Crystal; Space group; Functional; ρλ figure of merit along the worst transport axis [×10⁻¹⁶ Ω m²]
Sr₂GaN; Pnma; r2SCAN+rVV10; 62.8